Calculated properties

tetragonal PbCuDy (P42/mmc, #131) by PBEsol -> conventional cell volume 147.6 Å³, number of formula units Z 2
NiSi (P4/mmm) by CHGNet 0.3.0 (machine-learned potential) -> conventional cell volume (Z = 1) 22.28 Å³, volume per atom 11.14 Å³
B19 PtMo by r2SCAN+SOC -> conventional cell volume (4 atoms) 60.42 Å³
LaScOSe2 (Pnma) by r2SCAN+rVV10 -> conventional cell volume (20 atoms) 417.8 Å³
MgCd3Te4 (P-43m) by r2SCAN+rVV10 -> conventional cell volume 274.1 Å³, number of formula units Z 1, volume per atom 34.26 Å³
chondrodite Mg5Si2O8F2 by r2SCAN+rVV10 -> conventional cell volume 352.2 Å³, number of formula units Z 2, volume per atom 10.36 Å³
trigonal Hg2TlRbSb2 (P-3m1, #164) by MACE-MPA-0+D3(BJ) (machine-learned potential) -> conventional cell volume (Z = 1) 195.9 Å³
orthorhombic Pt3CoSc4 (Pmm2, #25) by PBEsol -> conventional cell volume 140.1 Å³, number of atoms in the cell 8
orthorhombic NiZn3Sr2Si4N2 (C222, #21) by HSE06 -> conventional cell volume 393.5 Å³, number of atoms in the cell 24
trigonal Nb2Ni3S8 (P-3m1, #164) by r2SCAN+D3(BJ) (remark: not the ground state) -> conventional cell volume 258.5 Å³, number of atoms in the cell 13
Sn3Ge12Si (P3m1) by PBEsol -> conventional cell volume 395.4 Å³, number of formula units Z 1
tetragonal ZnCuV (I4mm, #107) by r²SCAN -> conventional cell volume (Z = 2) 78.42 Å³
Zr2WMoN4 (Cm) by PET-OMAD-S (machine-learned potential) -> conventional cell volume 175.0 Å³, number of formula units Z 2
orthorhombic Ga2In3PAs4 (Imm2, #44) by PBE -> conventional cell volume 532.1 Å³, number of formula units Z 2
tetragonal Ru5NbTa2Ti2 (P4/mmm, #123) by PBEsol -> conventional cell volume 150.1 Å³, number of atoms in the cell 10
cubic In2Ni (Fm-3m, #225) by AM05 -> conventional cell volume 230.8 Å³, number of atoms in the cell 12
cubic NiAgP (F-43m, #216) by PBEsol -> conventional cell volume (12 atoms) 175.0 Å³
orthorhombic Ca3SeSi2C (Cmmm, #65) by r²SCAN -> conventional cell volume (Z = 2) 385.9 Å³
monoclinic VHgBr2 (P2/c, #13) by r2SCAN+U+rVV10 -> conventional cell volume (8 atoms) 223.8 Å³
tetragonal AlCo2Ge2 (P4/nmm, #129) by r2SCAN+rVV10 -> conventional cell volume (Z = 2) 134.3 Å³
ZrPd2In (P63/mmc) by optB86b-vdW -> conventional cell volume (Z = 2) 148.1 Å³
zinc-blende CdS (F-43m) by SevenNet-0+D3(BJ) (machine-learned potential) -> conventional cell volume 202.2 Å³, number of atoms in the cell 8, volume per atom 25.27 Å³
Y3Ni2AuIn3 (P-62m) by PET-OMat-S (machine-learned potential) -> conventional cell volume 192.9 Å³, number of formula units Z 1
tetragonal HfSnO4 (P-421m, #113) by r²SCAN -> conventional cell volume (Z = 2) 147.6 Å³